Calculations on K2NiBrCl4 [P4/mmm] with r2SCAN+U+rVV10 yield a total magnetic moment of 0.00 μB/formula unit.
With DFT (PBE), we obtain for LiAgGa2S4 [I-4] a total magnetic moment of 0.00 μB/formula unit.